[r2SCAN+rVV10] rhombohedral Ti₃RuS₆ (R3̄): net magnetic moment = 0.00 μB per formula unit
[r²SCAN] cubic V₃MnN (Pm3̄m): net magnetic moment = 0.38 μB per formula unit
[GGA-PBEsol] cubic ScVF₆ (Fm3̄m) (remark: other calculations of this phase find no net moment): net magnetic moment = 2.0 μB per formula unit
[MS1] monoclinic Dy₂Si₂O₇ (C2/m) (remark: another spin order may be lower): net magnetic moment = 10.00 μB per formula unit
[GGA-PBE] NaNdBiI (P4/mmm) (remark: doubtful: the run may have ended in a false, metastable or unconverged electronic or spin state; another spin order may be lower): net magnetic moment = 3.18 μB per formula unit
[r2SCAN+U] monoclinic MnCr₂O₅ (Cc): net magnetic moment = 0.00 μB per formula unit
[DFT-LDA] monoclinic HfV₂SnS₈ (P2/m) (remark: another spin order may be lower): net magnetic moment = 1.70 μB per formula unit
[PBE+U] orthorhombic CsGeVO₄ (Pnma) (remark: another spin order may be lower): net magnetic moment = 2.00 μB per formula unit
[PBEsol+SOC] trigonal Fe₂Pt₇ (P3̄1m): net magnetic moment = 8.15 μB per formula unit
[GGA-PBE] tetragonal LuFe₈Co₄ (I4/mmm): net magnetic moment = 25.82 μB per formula unit
[r²SCAN] monoclinic NaRuO(AsO₄) (C2/c): net magnetic moment = 0.00 μB per formula unit
[GGA-PBEsol] trigonal Ba₃FeSn₂O₉ (P3̄m1): net magnetic moment = 4.00 μB per formula unit
[r2SCAN+D4] PaAsTe (P4/nmm): net magnetic moment = 0.00 μB per formula unit
[r2SCAN+rVV10] LiScS2 (R-3m): net magnetic moment = 0.00 μB per formula unit
[GGA-PBE] orthorhombic TmSI (Pmmn) (remark: 4f moments left out): net magnetic moment = 0.00 μB per formula unit
[HSE] monoclinic Na₅VS₄ (P2₁/m): net magnetic moment = 0.00 μB per formula unit
[PBEsol+U] cubic SrCaRu₂O₆ (Fm3̄m) (remark: another spin order may be lower): net magnetic moment = 3.47 μB per formula unit
[r2SCAN+rVV10] triclinic Ga₅GeAs₃Te (P1): net magnetic moment = 0.00 μB per formula unit
[HSE] tetragonal La₂WO₆ (I4̄2m): net magnetic moment = 0.00 μB per formula unit
[r²SCAN] tetragonal La₂MgGe₂ (P4/mbm): net magnetic moment = 0.00 μB per formula unit
[r²SCAN] ScNi4Ge (Cmmm): net magnetic moment = 0.00 μB per formula unit
[r2SCAN+U+rVV10] CrC3O6 (R-3): net magnetic moment = 0.00 μB per formula unit
[r²SCAN] hexagonal SrIn₂P₂ (P6₃/mmc): net magnetic moment = 0.00 μB per formula unit
[r2SCAN+rVV10] Ni2SnF6 (P-31m): net magnetic moment = 0.00 μB per formula unit